compound & symmetry & theory & computed electronic band gap [eV] \\
\hline
Rh3IrPt12 & P4/mmm & HSE & 0.00 \\
Sc6YGaO12 & R-3 & DD-RSH-CAM & 7.50 \\
Ag3 B1 Mg1 & P6$_{3}$/mmc, No. 194 & optB86b-vdW & 0.00 \\
BaSr5Mg4 & P4/mmm & r²SCAN & 0.00 \\